Q: What does vdW-DF-cx give for AlNa₃F₆ [P2₁/c, #14]?
A: The unit-cell volume (20 atoms) is 242.0 Å³.

Task: estimate the MACE-MPA-0 (machine-learned potential) result for VNb₄C₂N₃ [P-6m2, #187].
Answer: unit-cell volume (10 atoms) 108.2 Å³